Calculated properties

trigonal BaCoO2 (P3121, No. 152) by r2SCAN+U and HSE06 => highest polar longitudinal frequency 630 cm-1
Magnéli phase tetravanadium heptoxide by PBEsol+U => highest polar longitudinal frequency 695 cm-1
triclinic Ca2CrN3 (P-1, No. 2) by DFT-r2SCAN => highest polar longitudinal frequency 941 cm-1
triclinic Mn2FeWO6 (P1, No. 1) by r2SCAN+U and HSE06 => highest polar longitudinal frequency 793 cm-1
orthorhombic ordered SnSe0.5S0.5 (Pmn21, No. 31) by r2SCAN and r2SCAN+rVV10 => highest polar longitudinal frequency 295 cm-1
rhombohedral sodium hydrogen fluoride (NaHF2) (R-3m, No. 166) by DFT-r2SCAN => highest polar longitudinal frequency 2123 cm-1
Mg2ZnO3 (P-3m1) by DFT-r2SCAN => highest polar longitudinal frequency 689 cm-1
monoclinic Ag2In2TeS3 (C2, No. 5) by r2SCAN and r2SCAN+rVV10 => highest polar longitudinal frequency 336 cm-1
MgP3O9 (Cc) by r2SCAN and HSE06 => highest polar longitudinal frequency 1333 cm-1
rhombohedral AgRuF6 (R-3, No. 148) by r2SCAN and HSE06 => highest polar longitudinal frequency 696 cm-1
NiCoP2O7 (C2) by r2SCAN+U and HSE06 => highest polar longitudinal frequency 1240 cm-1
hexagonal Ca3Mn(SO4)2(OH)6·3H2O (P63/mmc, No. 194) by r2SCAN+U and HSE06 => highest polar longitudinal frequency 3610 cm-1
trigonal LaHfTaO6 (P-31c, No. 163) by DFT-r2SCAN => highest polar longitudinal frequency 687 cm-1
adamite-type cobalt hydroxyphosphate by r2SCAN+U and HSE06 => highest polar longitudinal frequency 3766 cm-1
huntite-type dysprosium aluminium borate by DFT-r2SCAN => highest polar longitudinal frequency 1468 cm-1
orthorhombic CaV2O4 (C2221, No. 20) by r2SCAN+U and HSE06 => highest polar longitudinal frequency 724 cm-1
AgTeS (P1) by r2SCAN and r2SCAN+rVV10 => highest polar longitudinal frequency 276 cm-1
cubic ordered Cd0.25Zn0.75S (P-43m, No. 215) by DFT-r2SCAN => highest polar longitudinal frequency 329 cm-1
trigonal MgAs2O6 (P-31m, No. 162) by DFT-r2SCAN => highest polar longitudinal frequency 793 cm-1
trigonal CaAg5SbO6 (P-31c, No. 163) by DFT-r2SCAN => highest polar longitudinal frequency 633 cm-1
cubic BGO (Bi4Ge3O12) (I-43d, No. 220) by DFT-r2SCAN => highest polar longitudinal frequency 812 cm-1
monoclinic ZnSn2F6 (P21/c, No. 14) by DFT-r2SCAN => highest polar longitudinal frequency 487 cm-1
tetragonal KNdTe4 (P4/nbm, No. 125) by r2SCAN and r2SCAN+rVV10 => highest polar longitudinal frequency 173 cm-1
Ba2SiSe2S2 (P21/m) by r2SCAN and r2SCAN+rVV10 => highest polar longitudinal frequency 547 cm-1
Dy2Be2GeO7 (P-421m) by DFT-r2SCAN => highest polar longitudinal frequency 1026 cm-1
trigonal BaInAlF6 (P3m1, No. 156) by DFT-r2SCAN => highest polar longitudinal frequency 648 cm-1
monoclinic Mg2(AsO4)F (Cc, No. 9) by DFT-r2SCAN => highest polar longitudinal frequency 933 cm-1
triclinic Mg2SnVO6 (P1, No. 1) by r2SCAN+U and HSE06 => highest polar longitudinal frequency 818 cm-1
orthorhombic Ca2ZnAsP (Cmc21, No. 36) by DFT-r2SCAN => highest polar longitudinal frequency 314 cm-1
cubic Tl3NbSe4 (I-43m, No. 217) by r2SCAN and r2SCAN+rVV10 => highest polar longitudinal frequency 322 cm-1
magnesite (MgCO3) (R-3c) by DFT-r2SCAN => highest polar longitudinal frequency 1606 cm-1
La4N2Se2S (C2/m) by DFT-r2SCAN => highest polar longitudinal frequency 599 cm-1